First-principles data

We ran r2SCAN on Ti2Zn [Cmcm] and found that its unit-cell volume is 193.0 Å³ and its number of atoms in the cell is 12. When Zr3NbN4 [Pmm2] is calculated with AM05, the unit cell volume (8 atoms) is 91.46 Å³. We ran r²SCAN+D3(BJ) on K3Lu3SeS5 [P31m] and found that its unit cell volume (Z = 1) is 300.6 Å³. When RbAuH4 [C2/c] is calculated with r2SCAN, the volume of the conventional unit cell is 413.5 Å³ and the number of formula units Z is 4. We ran PBE on Ta2NbN3 [P-6] and found that its volume of the conventional unit cell (Z = 1) is 69.08 Å³. We ran r2SCAN on LaNbSn2 [I4_1/amd] and found that its conventional cell volume (Z = 16) is 1748 Å³ and its volume per atom is 27.32 Å³. We ran r²SCAN+U on Rb2CdNp3O12 [P-1] and found that its volume of the unit cell (Z = 1) is 335.7 Å³. When La2Zn17 [R-3m] is calculated with PBE, the unit-cell volume (hexagonal axes, Z = 3) is 962.7 Å³. When InGa2Sb3 [C2/m] is calculated with PBEsol, the cell volume (24 atoms) is 738.0 Å³. We ran PBEsol on K2Mg2SbBi [P4mm] and found that its volume of the unit cell (Z = 1) is 192.8 Å³. We ran HSE06 on Li2BeP4O12 [I-4] and found that its conventional cell volume (38 atoms) is 443.5 Å³. When Mn2InB2 [Cmmm] is calculated with HSE06, the volume of the conventional unit cell is 101.6 Å³ and the number of atoms in the cell is 10. When bayerite (H3AlO3) is calculated with PET-OMat-S+D3(BJ) (machine-learned potential), the unit cell volume is 200.8 Å³ and the number of atoms in the cell is 28. We ran r2SCAN on Zn2AlSbSe2 [C222] and found that its unit cell volume (Z = 4) is 600.5 Å³. When WRe2SnTe8 [Pm] is calculated with PBE+D3(BJ), the cell volume V (12 atoms) is 304.6 Å³ and the volume per atom is 25.38 Å³. We ran MEAM (force field) on MnFe3Ni2 [P4mm] and found that its volume of the conventional unit cell (6 atoms) is 70.32 Å³. When Pb7S5Se2 [R3m] is calculated with r2SCAN, the unit cell volume (hexagonal axes) is 1254 Å³ and the number of formula units Z is 3. When NaAlP2SeS5 [P1] is calculated with HSE06+D3, the unit-cell volume is 217.1 Å³ and the number of formula units Z is 1. When BaSrCrSnO6 [F-43m] is calculated with r²SCAN+U, the unit-cell volume is 506.4 Å³ and the number of formula units Z is 4. When Si3P4 [P6_3/m] is calculated with r2SCAN, the volume of the unit cell is 301.0 Å³, the number of atoms in the cell is 14 and the volume per atom is 21.50 Å³. We ran PET-OMat-S (machine-learned potential) on ordered CrAs0.5Sb0.5 [Pmn2_1] and found that its unit cell volume is 146.9 Å³ and its number of atoms in the cell is 8. When NbRu5Al4 [P4/mmm] is calculated with r2SCAN, the volume of the unit cell (Z = 1) is 138.5 Å³. We ran rev-vdW-DF2 on galena (lead sulphide) [Fm-3m] and found that its unit cell volume (8 atoms) is 217.9 Å³. When Au3Ag7 [C2/m] is calculated with HISS, the unit cell volume (20 atoms) is 352.3 Å³.